{"compound": "Mg3Nb2O8", "space_group": "C2/m", "method": "DFT-r2SCAN", "Fröhlich effective mass for holes [m_e]": 3.9, "electron Fröhlich mass [m_e]": 3.4}